Simulation summary

AgCuPSe₄ in I4̄ by r²SCAN+rVV10 => unscreened Drude plasma energy 1.92 eV, smallest principal Drude plasma energy ħω_p 1.69 eV, solar energy absorption of an opaque layer 75 %, luminous transmittance of a 10 nm thick film 65 %, interband ε2 averaged over 800–2500 nm 4.0
Sc₄Rh₂Pt in R3̄m by DFT (r2SCAN) => unscreened Drude plasma energy 4.06 eV, lowest bulk plasmon energy 11.09 eV, −ε1/ε2 at 633 nm 0.12, solar energy absorption of an opaque layer 45 %, luminous transmittance of a 10 nm thick film 28 %, hyperbolic spectral bandwidth Δ(ħω) 0.00 eV
Rh₆PdPt in P4/mmm by DFT (r2SCAN) => unscreened Drude plasma energy 7.69 eV, smallest principal Drude plasma energy ħω_p 7.40 eV, lowest bulk plasmon energy 8.68 eV, −ε1/ε2 at 633 nm 1.1, solar energy absorption of an opaque layer 16 %, luminous transmittance of a 10 nm thick film 12 %
ScAuAl₂ in P4/mmm by DFT (r2SCAN) => unscreened Drude plasma energy 5.81 eV, lowest bulk plasmon energy 15.50 eV, −ε1/ε2 at 633 nm 0.33, solar energy absorption of an opaque layer 39 %, luminous transmittance of a 10 nm thick film 27 %, hyperbolic spectral bandwidth Δ(ħω) 0.00 eV
HfBi₂ in I4/mcm by r²SCAN+rVV10 => unscreened Drude plasma energy 2.60 eV, smallest principal Drude plasma energy ħω_p 2.29 eV, lowest bulk plasmon energy 16.93 eV, solar energy absorption of an opaque layer 42 %, luminous transmittance of a 10 nm thick film 14 %, hyperbolic spectral bandwidth Δ(ħω) 0.00 eV
Zr₂Ag₄Zn₃ in Fmmm by DFT (r2SCAN) => unscreened Drude plasma energy 3.42 eV, smallest principal Drude plasma energy ħω_p 3.36 eV, lowest bulk plasmon energy 11.68 eV, −ε1/ε2 at 633 nm 0.24, solar energy absorption of an opaque layer 40 %, luminous transmittance of a 10 nm thick film 28 %
Ti₂Ru₄Ga₃ in P3̄m1 by DFT (r2SCAN) => unscreened Drude plasma energy 2.67 eV, smallest principal Drude plasma energy ħω_p 2.61 eV, lowest bulk plasmon energy 19.57 eV, solar energy absorption of an opaque layer 45 %, luminous transmittance of a 10 nm thick film 11 %, hyperbolic spectral bandwidth Δ(ħω) 0.00 eV
LiBaGe₂ in Pnma by DFT (r2SCAN) => unscreened Drude plasma energy 2.88 eV, smallest principal Drude plasma energy ħω_p 0.90 eV, lowest bulk plasmon energy 11.43 eV, solar energy absorption of an opaque layer 62 %, luminous transmittance of a 10 nm thick film 41 %, hyperbolic spectral bandwidth Δ(ħω) 0.62 eV
Ti₆O in P3̄1m by DFT (r2SCAN) => unscreened Drude plasma energy 2.62 eV, smallest principal Drude plasma energy ħω_p 2.25 eV, solar energy absorption of an opaque layer 42 %, luminous transmittance of a 10 nm thick film 17 %, interband ε2 averaged over 800–2500 nm 38
La₄S₃ in R3̄m by r²SCAN+rVV10 => unscreened Drude plasma energy 2.50 eV, smallest principal Drude plasma energy ħω_p 0.86 eV, lowest bulk plasmon energy 11.63 eV, −ε1/ε2 at 633 nm 0.73, solar energy absorption of an opaque layer 45 %, luminous transmittance of a 10 nm thick film 67 %
Ti₅NbIn₄ in P4/mmm by DFT (r2SCAN) => unscreened Drude plasma energy 2.62 eV, smallest principal Drude plasma energy ħω_p 0.87 eV, lowest bulk plasmon energy 14.28 eV, solar energy absorption of an opaque layer 45 %, luminous transmittance of a 10 nm thick film 23 %, hyperbolic spectral bandwidth Δ(ħω) 0.00 eV
Pd₈Zn₂Se in P4/mmm by DFT (r2SCAN) => unscreened Drude plasma energy 4.22 eV, −ε1/ε2 at 633 nm 0.49, solar energy absorption of an opaque layer 34 %, luminous transmittance of a 10 nm thick film 23 %, hyperbolic spectral bandwidth Δ(ħω) 0.00 eV, interband ε2 averaged over 800–2500 nm 45
Mn4CoRu in Cmmm by DFT (r2SCAN) => unscreened Drude plasma energy 3.95 eV, smallest principal Drude plasma energy ħω_p 2.87 eV, lowest bulk plasmon energy 12.97 eV, solar energy absorption of an opaque layer 41 %, luminous transmittance of a 10 nm thick film 15 %, hyperbolic spectral bandwidth Δ(ħω) 0.00 eV
ScRhSn in P6₃/mmc by DFT (r2SCAN) => unscreened Drude plasma energy 5.13 eV, smallest principal Drude plasma energy ħω_p 4.48 eV, lowest bulk plasmon energy 15.01 eV, solar energy absorption of an opaque layer 47 %, luminous transmittance of a 10 nm thick film 31 %, hyperbolic spectral bandwidth Δ(ħω) 0.00 eV
TmAu₄ in I4/m by DFT (r2SCAN) => unscreened Drude plasma energy 5.15 eV, lowest bulk plasmon energy 11.69 eV, −ε1/ε2 at 633 nm 0.20, solar energy absorption of an opaque layer 40 %, luminous transmittance of a 10 nm thick film 21 %, hyperbolic spectral bandwidth Δ(ħω) 0.00 eV
BaAg₂Au₉ in R3̄m by DFT (r2SCAN) => unscreened Drude plasma energy 4.96 eV, smallest principal Drude plasma energy ħω_p 4.58 eV, −ε1/ε2 at 633 nm 0.58, solar energy absorption of an opaque layer 37 %, luminous transmittance of a 10 nm thick film 35 %, hyperbolic spectral bandwidth Δ(ħω) 0.00 eV
Hf4CuGa3 in Pmm2 by DFT (r2SCAN) => unscreened Drude plasma energy 3.87 eV, smallest principal Drude plasma energy ħω_p 2.90 eV, lowest bulk plasmon energy 15.46 eV, −ε1/ε2 at 633 nm 0.33, solar energy absorption of an opaque layer 46 %, luminous transmittance of a 10 nm thick film 42 %
LaAu₂Ge in P6₃/mmc by DFT (r2SCAN) => unscreened Drude plasma energy 4.53 eV, smallest principal Drude plasma energy ħω_p 3.19 eV, lowest bulk plasmon energy 12.84 eV, −ε1/ε2 at 633 nm 0.05, solar energy absorption of an opaque layer 43 %, luminous transmittance of a 10 nm thick film 32 %
Ti₂TaGe₂ in P4/mbm by DFT (r2SCAN) => unscreened Drude plasma energy 3.37 eV, smallest principal Drude plasma energy ħω_p 3.13 eV, lowest bulk plasmon energy 19.40 eV, solar energy absorption of an opaque layer 46 %, luminous transmittance of a 10 nm thick film 25 %, hyperbolic spectral bandwidth Δ(ħω) 0.00 eV
La₂Pd₃Zn₄Ga in P4̄m2 by DFT (r2SCAN) => unscreened Drude plasma energy 4.01 eV, smallest principal Drude plasma energy ħω_p 2.61 eV, lowest bulk plasmon energy 12.21 eV, −ε1/ε2 at 633 nm 0.63, solar energy absorption of an opaque layer 33 %, luminous transmittance of a 10 nm thick film 30 %
TiZnAl in P6̄m2 by DFT (r2SCAN) => unscreened Drude plasma energy 3.38 eV, smallest principal Drude plasma energy ħω_p 2.12 eV, lowest bulk plasmon energy 15.95 eV, solar energy absorption of an opaque layer 49 %, luminous transmittance of a 10 nm thick film 33 %, hyperbolic spectral bandwidth Δ(ħω) 0.00 eV
Cu3Ag2Ga8 in P2/m by DFT (r2SCAN) => unscreened Drude plasma energy 6.57 eV, smallest principal Drude plasma energy ħω_p 6.02 eV, lowest bulk plasmon energy 13.68 eV, −ε1/ε2 at 633 nm 0.78, solar energy absorption of an opaque layer 23 %, luminous transmittance of a 10 nm thick film 14 %
Au₃Sb₂Te₂ in P1̄ by r²SCAN+rVV10 => unscreened Drude plasma energy 4.07 eV, smallest principal Drude plasma energy ħω_p 2.41 eV, lowest bulk plasmon energy 11.01 eV, −ε1/ε2 at 633 nm 0.06, solar energy absorption of an opaque layer 43 %, luminous transmittance of a 10 nm thick film 26 %
KNi₂P₂ in C2/m by DFT (r2SCAN) => unscreened Drude plasma energy 3.27 eV, smallest principal Drude plasma energy ħω_p 0.53 eV, lowest bulk plasmon energy 14.31 eV, −ε1/ε2 at 633 nm 0.12, solar energy absorption of an opaque layer 57 %, luminous transmittance of a 10 nm thick film 38 %
Mg₈Sn₂Si in C2/m by DFT (r2SCAN) => unscreened Drude plasma energy 4.87 eV, smallest principal Drude plasma energy ħω_p 3.52 eV, lowest bulk plasmon energy 12.49 eV, solar energy absorption of an opaque layer 35 %, luminous transmittance of a 10 nm thick film 19 %, hyperbolic spectral bandwidth Δ(ħω) 0.00 eV
Cu3Au5 in P4/mmm by DFT (r2SCAN) => unscreened Drude plasma energy 8.17 eV, smallest principal Drude plasma energy ħω_p 7.74 eV, −ε1/ε2 at 633 nm 1.3, solar energy absorption of an opaque layer 22 %, luminous transmittance of a 10 nm thick film 43 %, hyperbolic spectral bandwidth Δ(ħω) 0.00 eV
NiRh4Zn5 in P4/mmm by DFT (r2SCAN) => unscreened Drude plasma energy 5.90 eV, smallest principal Drude plasma energy ħω_p 4.79 eV, lowest bulk plasmon energy 18.70 eV, −ε1/ε2 at 633 nm 0.19, solar energy absorption of an opaque layer 36 %, luminous transmittance of a 10 nm thick film 30 %
MnNiIr₂ in I4/mmm by DFT (r2SCAN) => unscreened Drude plasma energy 5.08 eV, smallest principal Drude plasma energy ħω_p 3.81 eV, −ε1/ε2 at 633 nm 0.48, solar energy absorption of an opaque layer 28 %, luminous transmittance of a 10 nm thick film 15 %, hyperbolic spectral bandwidth Δ(ħω) 0.00 eV
Ni₄PdPt in Pmmm by DFT (r2SCAN) => unscreened Drude plasma energy 6.26 eV, smallest principal Drude plasma energy ħω_p 5.81 eV, −ε1/ε2 at 633 nm 0.73, solar energy absorption of an opaque layer 26 %, luminous transmittance of a 10 nm thick film 20 %, hyperbolic spectral bandwidth Δ(ħω) 0.00 eV
Sc2ZrNbN4 in P2/m by DFT (r2SCAN) => unscreened Drude plasma energy 5.81 eV, smallest principal Drude plasma energy ħω_p 4.90 eV, lowest bulk plasmon energy 2.58 eV, energy width of the transparent range above the plasmon 0.00 eV, −ε1/ε2 at 633 nm 1.6, solar energy absorption of an opaque layer 35 %
Sc6GaBi2 in P-62m by DFT (r2SCAN) => unscreened Drude plasma energy 1.54 eV, smallest principal Drude plasma energy ħω_p 1.21 eV, lowest bulk plasmon energy 14.02 eV, solar energy absorption of an opaque layer 54 %, luminous transmittance of a 10 nm thick film 34 %, hyperbolic spectral bandwidth Δ(ħω) 0.00 eV
Zr₂PtSi in Amm2 by DFT (r2SCAN) => unscreened Drude plasma energy 3.94 eV, smallest principal Drude plasma energy ħω_p 2.87 eV, lowest bulk plasmon energy 16.74 eV, solar energy absorption of an opaque layer 44 %, luminous transmittance of a 10 nm thick film 24 %, hyperbolic spectral bandwidth Δ(ħω) 0.00 eV